Simulation summary

Cs3LiPu2Se6 (C2/m) by r2SCAN+rVV10 → conventional cell volume (24 atoms) 773.0 Å³
cubic disodium tungstate by PBEsol → unit-cell volume (56 atoms) 756.0 Å³